Calculated properties

Pb5Si7 in P3m1, No. 156 | r2SCAN meta-GGA | unit cell volume (12 atoms): 338.1 Å³